At the MACE-MPA-0 (machine-learned potential) level, Pt2ZnSi (P21/m) shows a lowest optical-branch frequency at the BZ center (negative for an imaginary mode) of 52.92 1/cm.
At the DFT (PBEsol) level, Ca2BiSbO6 (R-3) (at 2 GPa) shows a lowest optical-branch frequency at the BZ center (negative for an imaginary mode) of 123.0 1/cm, a one-third of the trace of the high-frequency dielectric tensor of 4.966, an orientationally averaged refractive index in the long-wavelength limit of 2.228 and a Δn (ne − no) of -0.119.
At the PET-OMat-S (machine-learned potential) level, Os4FeGa5 (P4/mmm) shows a lowest optical-branch frequency at the BZ center (negative for an imaginary mode) of 46.75 1/cm.
According to DFT-LDA, TiMnRhGe (F-43m) has a lowest optical-branch frequency at the BZ center (negative for an imaginary mode) of 229.8 1/cm.
At the MACE-MPA-0 (machine-learned potential) level, IrCuAl2 (P63mc) shows a lowest optical-branch frequency at the BZ center (negative for an imaginary mode) of 57.23 1/cm.
According to rev-vdW-DF2, Zr3C2 (P-3m1) has a lowest optical-branch frequency at the BZ center (negative for an imaginary mode) of 122.6 1/cm.
According to DFT (PBEsol), kesterite-type Cu2ZnGeTe4 (-1% [100] uniaxial strain) has a lowest optical-branch frequency at the BZ center (negative for an imaginary mode) of 52.90 1/cm.
At the HSEsol level, cubic rhenium(VI) oxide (external pressure of 3 GPa) shows a lowest optical-branch frequency at the BZ center (negative for an imaginary mode) of 394.3 1/cm.
At the SevenNet-0 (machine-learned potential) level, ordered Hf0.5Ti1.5CN (P4/mmm) shows a lowest optical-branch frequency at the BZ center (negative for an imaginary mode) of 138.1 1/cm.
According to r2SCAN meta-GGA, Ti4PtLi (P4/mmm) (-2.4% (110) biaxial strain) has a lowest optical-branch frequency at the BZ center (negative for an imaginary mode) of 112.1 1/cm.
According to PET-MAD-S 1.6 (machine-learned potential), Na4SiCN4 (C2/m) has a lowest optical-branch frequency at the BZ center (negative for an imaginary mode) of 97.61 1/cm.
According to r2SCAN meta-GGA, LaYV2O8 (I-4) (-1% biaxial strain in the (100) plane) has a lowest optical-branch frequency at the BZ center (negative for an imaginary mode) of 117.0 1/cm, a one-third of the trace of the high-frequency dielectric tensor of 4.584 and an orientationally averaged refractive index in the long-wavelength limit of 2.141.
According to DFT (PBEsol), MgVFe4 (F-43m) (remark: doubtful) has a lowest optical-branch frequency at the BZ center (negative for an imaginary mode) of 166.9 1/cm.
According to DFT (PBEsol), K2PdH6 (Fm-3m) (on the lattice of Rb2PdH6) has a lowest optical-branch frequency at the BZ center (negative for an imaginary mode) of 85.79 1/cm, a one-third of the trace of the high-frequency dielectric tensor of 2.747, an orientationally averaged refractive index in the long-wavelength limit of 1.657 and a Δn (ne − no) of 0.000.
At the HSE06 hybrid DFT level, BeAg2SnS4 (I-42m) shows a lowest optical-branch frequency at the BZ center (negative for an imaginary mode) of 54.43 1/cm.
According to GFN1-xTB (tight binding), B2NAs (R3m) has a lowest optical-branch frequency at the BZ center (negative for an imaginary mode) of 111.8 1/cm.